Simulation summary

At the HSE06 level, C9H20Cl4N4O2Si (P2_1) shows a calculated lowest direct bandgap of 5.17 eV and a calculated SOC-corrected band gap of 5.08 eV.

At the r2SCAN level, the (0001) surface of As1 Cr1 (P6_3/mmc) (terminated by a half layer of As over Cr) shows an atom-projected moment m of the Cr atoms closest to the surface of 3.08 μB.

According to r²SCAN+rVV10, antifluorite K2Se has an E_form of -1.29 eV atom⁻¹. Measurements on it find a formation enthalpy of -372.6 kJ/mol, or -1.287 eV/atom.

At the r²SCAN with spin–orbit coupling level, holes in Ca1 Ge1 Mg1 (Pnma) (remark: The undoped crystal's own electrons and holes change the coefficient by 10 μV/K or more up to 10¹⁸ per cm³ at 300 K, up to 10¹⁹ at 600 K and up to 10²⁰ at 900 K, and the second set's often at heavier doping and lower temperature too. Those values, of which some even have their sign reversed, hang on the gap, and on giving electrons and holes the same relaxation time. r2SCAN usually makes a gap too narrow. HSE06 gives these bands a gap of 0.27 eV) shows a S (300 K, doping 1e+18 cm⁻³) of 251 μV K⁻¹, a S (300 K, doping 1e+19 cm⁻³) of 174 μV K⁻¹, a S (300 K, doping 1e+20 cm⁻³) of 81 μV K⁻¹ and a S (300 K, doping 1e+21 cm⁻³) of 35 μV K⁻¹.

According to r2SCAN, Ba1 N2 Ti1 (P4/nmm) has an E_form of -1.57 eV atom⁻¹.

At the PBEsol level, Fr1 O4 Rb1 (C2/m) shows a near-Fermi-level density of states (DOS, window half-width ≈ 0.4 eV) of 1.328 states/eV per atom.

At the r2SCAN level, B2 La1 Mg1 Ni8 (P6/mmm) shows an unscreened Drude plasma frequency ħω_p of 2.87 eV, a minimum Drude plasma frequency over polarization directions of 2.11 eV, a lowest-energy plasmon of 12.21 eV, a −ε′/ε″ (633 nm) of 0.27, a solar absorptance at zero transmittance of 38 % and a visible light transmittance of a 10 nm film of 24 %.

At the r2SCAN level, MoAlGe (Fdd2) shows a net magnetization of 0.00 μB per atom.